{"compound": "Cu2 O4 Ta1", "space_group": "#91", "method": "r²SCAN", "unit cell volume [Å³]": 320.0, "number of atoms in the cell": 28}
{"compound": "lead titanate", "space_group": "#160", "method": "PBEsol", "unit cell volume (hexagonal axes) [Å³]": 184.7, "number of formula units Z": 3, "volume per atom [Å³]": 12.31}
{"compound": "zirconium germanate", "space_group": "#65", "method": "r²SCAN", "unit cell volume (Z = 2) [Å³]": 133.4}
{"compound": "Ac1 Na1 O4 Tc1", "space_group": "#39", "method": "r²SCAN", "conventional cell volume [Å³]": 389.5, "number of formula units Z": 4}